1. Ru2PtNi [Pmm2, No. 25]: MACE-MPA-0 (machine-learned potential) (remark: without LO-TO splitting) highest zone-center phonon frequency 186 cm-1
2. GaAl3N3As [P3m1], -2.4% biaxial strain in the (0001) plane, other dimensions held: HSE06 (remark: without LO-TO splitting) highest zone-center phonon frequency 758 cm-1
3. W2CuRh [Pmm2, No. 25]: PBEsol (remark: without LO-TO splitting) highest zone-center phonon frequency 234 cm-1
4. CuGeAsTe [R3m, No. 160]: HSE06 (remark: without LO-TO splitting) highest zone-center phonon frequency 251 cm-1
5. EuAuGe [P-6m2, No. 187]: PET-OMat-S (machine-learned potential) (remark: doubtful: it relaxed to a cell whose proportions differ from the given one's by over 8%; without LO-TO splitting) highest zone-center phonon frequency 176 cm-1
6. NaAlF4 [Cmcm]: r²SCAN (remark: without LO-TO splitting) highest zone-center phonon frequency 688 cm-1
7. Ba2CuB2O6 [R-3m]: MACE-MPA-0 (machine-learned potential) (remark: without LO-TO splitting) highest zone-center phonon frequency 1102 cm-1
8. Ge4SF6 [R3, No. 146]: rVV10 (remark: without LO-TO splitting) highest zone-center phonon frequency 440 cm-1
9. Cs3TaS2Se2 [Fmm2], +1% biaxial strain in the (001) plane: PBEsol (remark: without LO-TO splitting) highest zone-center phonon frequency 427 cm-1
10. YInGa2N4 [I-4, No. 82], -2.4% (001) biaxial strain: PBEsol (remark: without LO-TO splitting) highest zone-center phonon frequency 635 cm-1
11. SnPtS2Te2 [P2/m, No. 10], -2.4% uniaxial deformation along [100]: optB88-vdW (remark: without LO-TO splitting) highest zone-center phonon frequency 286 cm-1
12. MgHg2Zn2S5 [I-4m2]: r²SCAN (remark: without LO-TO splitting) highest zone-center phonon frequency 382 cm-1
13. Y5Co4Cu [P4/mmm, No. 123], lattice parameters set to Sc5Co4Cu values: PET-OMat-S (machine-learned potential) (remark: without LO-TO splitting) highest zone-center phonon frequency 256 cm-1
14. BaMgTe2 [R3m, No. 160]: PET-MAD-S 1.6 (machine-learned potential) (remark: without LO-TO splitting) highest zone-center phonon frequency 225 cm-1
15. ordered SrRu2SiAs0.5P0.5 [Amm2, No. 38], -1% uniaxial deformation along [010]: r²SCAN (remark: without LO-TO splitting) highest zone-center phonon frequency 405 cm-1
16. SrAg2O2 [P-3m1, No. 164]: r²SCAN (remark: without LO-TO splitting) highest zone-center phonon frequency 370 cm-1
17. YAgCuIn [F-43m, No. 216]: WC (remark: without LO-TO splitting) highest zone-center phonon frequency 180 cm-1
18. TiTaMo2O6 [R3, No. 146]: r²SCAN (remark: without LO-TO splitting) highest zone-center phonon frequency 602 cm-1
19. Rh3In [Pm-3m], on the lattice of Pt3In: PET-OMat-S (machine-learned potential) (remark: without LO-TO splitting) highest zone-center phonon frequency 172 cm-1
20. VF4 [P21/c]: r2SCAN+U+rVV10 (remark: without LO-TO splitting) highest zone-center phonon frequency 772 cm-1
21. Ti6O [P-31c, No. 163]: r²SCAN (remark: without LO-TO splitting) highest zone-center phonon frequency 511 cm-1
22. Ba5Se4S [Immm]: r2SCAN+rVV10 (remark: without LO-TO splitting) highest zone-center phonon frequency 198 cm-1
23. Ag4HfSe4 [I-42m, No. 121]: r2SCAN+rVV10 (remark: without LO-TO splitting) highest zone-center phonon frequency 241 cm-1
24. Ag2ZnSiO4 [Pc, No. 7], -3% (001) biaxial strain: HSE06 (remark: without LO-TO splitting) highest zone-center phonon frequency 949 cm-1